AlMg5Pd6 (Immm) | DFT-r2SCAN | absorption cross section per particle volume (C_abs/V) for a small sphere immersed in water, 400 to 700 nm 36 μm²/μm³ | absorption cross section per particle volume (C_abs/V) for a small sphere immersed in water, 700 to 1350 nm 2.4 μm²/μm³
Cu4Sc3Si4 (Immm) | DFT-r2SCAN | absorption cross section per particle volume (C_abs/V) for a small sphere immersed in water, 400 to 700 nm 18 μm²/μm³ | absorption cross section per particle volume (C_abs/V) for a small sphere immersed in water, 700 to 1350 nm 6.6 μm²/μm³